First-principles data

Compound; Space group; Method; Average volume of iron atoms by Bader partitioning [Å3]; Average volume of rhodium atoms by Bader partitioning [Å3]; Average volume of iridium atoms by Bader partitioning [Å3]; Average volume of aluminum atoms by Bader partitioning [Å3]
AlIrRhFe; F-43m, #216; r2SCAN meta-GGA; 9.5; 17.7; 21.7; 4.8